DFT results

At the r²SCAN level, PbSi5C6 (Pmm2) shows a softest optical mode frequency at q = 0 (negative if unstable) of 113.0 cm-1, a mean coefficient of linear thermal expansion at room temperature of 2.802 ×10⁻⁶ K⁻¹, a Grüneisen γ(300 K) of 0.792, a heat capacity Cp at room temperature of 175.8 J/(mol K) and an entropy (298.15 K) of 134.0 J/(mol K).

According to PBEsol+DMFT, La₂Rh₂Au (P2/m) has a Sommerfeld coefficient γ of 8.490 mJ/(mol K²).

According to r²SCAN, PtO (P42/mmc) has a hull distance of 106 meV per atom, a cohesive energy per atom of 4.66 eV/atom, a Fermi-level density of states of 0.12 per eV per atom, a Sommerfeld constant without mass enhancement of 0.58 mJ/(mol K²), a theoretical density of 13.61 g cm⁻³ and a formation enthalpy with spin-orbit coupling of -0.389 eV/atom. Experiment gives it a density of 14.1 g/cm³ and a formation enthalpy of -71.6 kJ/mol (298 K).

At the PBEsol+DMFT level, CoIrAg (I4mm) (lattice fixed to that of CoNiAg) shows a Sommerfeld coefficient γ of 16.068 mJ/(mol K²).

According to r²SCAN+rVV10, C₄H₆ClLiO₆ (P1̄) has an entropy of lattice vibrations at 50 K of 38 J/(mol K), an entropy of lattice vibrations at 100 K of 90 J/(mol K), an entropy of lattice vibrations at 200 K of 171 J/(mol K), an entropy of lattice vibrations at 298 K of 238 J/(mol K), an entropy of lattice vibrations at 600 K of 412 J/(mol K) and an entropy of lattice vibrations at 1000 K of 583 J/(mol K).

At the PBEsol+DMFT level, MgRuIrAl (F4̄3m) shows a Sommerfeld coefficient γ of 9.980 mJ/(mol K²).

According to r²SCAN, Sc2HfGa9 (P4/mmm) has a hull distance of 9 meV per atom, a cohesive energy per atom of 3.80 eV/atom, a Fermi-level density of states of 0.36 per eV per atom, a Sommerfeld constant without mass enhancement of 10.1 mJ/(mol K²), a theoretical density of 7.35 g cm⁻³ and a formation enthalpy with spin-orbit coupling of -0.470 eV/atom.

At the r²SCAN level, Zr₃AuN (Pm3̄m) shows a hull distance of 79 meV per atom, a cohesive energy per atom of 6.13 eV/atom, a Fermi-level density of states of 0.56 per eV per atom, a Sommerfeld constant without mass enhancement of 6.65 mJ/(mol K²), a theoretical density of 9.16 g cm⁻³ and a formation enthalpy with spin-orbit coupling of -1.089 eV/atom.